Simulation summary

Crystal, Space group, Case, Theory, Remark, Binding energy (> 0 is attractive) for S_O^8+ + Y_Hf^- ⇌ (S_O–Y_Hf)^7+ [eV]
monoclinic hafnium oxide, P2_1/c, defect pair of an yttrium-for-hafnium substitution and a sulfur-for-oxygen substitution, PBE0, S_O–Y_Hf(+7) may not be converged; S_O(+8) may not be converged; a level of S_O–Y_Hf may be missing, 1.77